DFT results

## CoPd [P4/mmm]
DFT-PBEsol results
unit cell volume: 25.50 Å³
number of atoms in the cell: 2

## Mg6TiSe8 [Fm-3m]
DFT-HSE06 results
volume of the unit cell: 1281 Å³
number of atoms in the cell: 60

## TiMoVO6 [P4_2nm]
MACE-MPA-0 (machine-learned potential) results
remark: doubtful: it relaxed to a cell whose proportions differ from the given one's by over 8%
unit cell volume: 199.7 Å³
number of atoms in the cell: 18

## MgZn [Pm-3m]
DFT-PBEsol results
volume of the conventional unit cell: 34.51 Å³
number of atoms in the cell: 2

## LiY3S4 [Pm-3m]
DFT-r2SCAN results
cell volume (Z = 1): 165.4 Å³

## MnCoSi [P6_3/mmc]
DFT (LDA) results
volume of the unit cell (Z = 2): 63.22 Å³

## GeBi3SbTe7 [P3m1]
optB88-vdW results
unit-cell volume (Z = 1): 405.2 Å³

## Ta4N [P21/c]
DFT-r2SCAN results
unit cell volume (Z = 2): 155.6 Å³
volume per atom: 15.56 Å³

## In4AlSb5 [R3m]
optB88-vdW results
volume of the unit cell (hexagonal axes, 30 atoms): 1065 Å³

## ZrTi7Si8 [Pmmm]
DFT-r2SCAN results
unit cell volume (16 atoms): 238.0 Å³

## TiNiSb [F-43m]
r2SCAN+rVV10 results
conventional cell volume: 204.6 Å³
number of formula units Z: 4
volume per atom: 17.05 Å³

## Li2Ca3Cl8 [Cmce]
r2SCAN+rVV10 results
unit cell volume (52 atoms): 1310 Å³
volume per atom: 25.19 Å³

## ScInS2 [R-3m]
DFT (LDA) results
volume of the conventional unit cell (hexagonal axes): 252.9 Å³
number of formula units Z: 3
volume per atom: 21.08 Å³

## B1 magnesium sulfide
optB88-vdW results
cell volume V: 141.2 Å³
number of formula units Z: 4

## SnPb4Se5 [R-3m]
DFT-r2SCAN results
cell volume V (hexagonal axes): 871.5 Å³
number of atoms in the cell: 30

## Li3Rh6SiGe2 [Immm]
PET-MAD-S 1.6 (machine-learned potential) results
cell volume V (24 atoms): 295.8 Å³
volume per atom: 12.33 Å³

## CeScCdH7 [Cm]
r2SCAN+rVV10 results
volume of the unit cell (20 atoms): 203.0 Å³

## Tl2PdF3Br [Amm2]
DFT-r2SCAN results
cell volume V (14 atoms): 307.0 Å³

## CaGeCl4 [C2/m]
DFT (LDA) results
unit cell volume: 293.3 Å³
number of formula units Z: 2
volume per atom: 24.44 Å³

## ZrTaNb2N4 [P3m1]
TPSS results
conventional cell volume: 89.08 Å³
number of formula units Z: 1
volume per atom: 11.14 Å³

## CaMg2AsBi [P3m1]
DFT-PBEsol results
volume of the conventional unit cell: 130.5 Å³
number of formula units Z: 1

## K2MnO4 [Pnma]
DFT-r2SCAN results
volume of the conventional unit cell: 457.2 Å³
number of atoms in the cell: 28

## Pb2Cu3O2(NO3)2(SeO3)2 [Cmc2_1]
r2SCAN+U+rVV10 results
unit cell volume: 1342 Å³
number of atoms in the cell: 92

## copper iron selenide [P-42m]
vdW-DF-cx results
unit cell volume (8 atoms): 159.0 Å³

## CuGaTeS [Cc]
SCAN+rVV10 results
cell volume (16 atoms): 355.1 Å³

## Hf2ZrSi2 [P4/mbm]
DFT-r2SCAN results
unit cell volume: 181.9 Å³
number of formula units Z: 2

## Mn3GaSiTe6 [P31c]
DFT-r2SCAN results
unit cell volume (Z = 2): 614.7 Å³

## PdPtSn2S8 [P-1]
HSE06+D3(BJ) results
cell volume V: 235.2 Å³
number of formula units Z: 1

## MgMn2F6 [P4_2/mnm]
r2SCAN+U results
unit cell volume: 223.0 Å³
number of formula units Z: 2

## Mg2Hg6S5Se3 [P3m1]
vdW-DF2 results
cell volume V: 474.4 Å³
number of formula units Z: 1
volume per atom: 29.65 Å³

## GaAlNSb [Pmm2]
PET-MAD-S 1.6 (machine-learned potential) results
unit cell volume: 72.98 Å³
number of atoms in the cell: 4

## Tl5AsS4 [Cmc21]
DFT-PBEsol results
volume of the unit cell (40 atoms): 1107 Å³